Q: What does MACE-MPA-0 (machine-learned potential) give for Ca2PtO4 (Cmmm, #65)?
A: The volume of the unit cell (Z = 2) is 204.4 Å³.

Task: estimate the MACE-MPA-0 (machine-learned potential) result for SnGeO3 (Cmcm, #63).
Answer: volume of the conventional unit cell (Z = 4) 290.3 Å³